Calculated properties

CsGaOS (space group Pmm2) / PBE / unit cell volume (Z = 1) 95.87 Å³
YSbO4 (space group I41/a) / MACE-MPA-0 (machine-learned potential) / unit cell volume (24 atoms) 312.0 Å³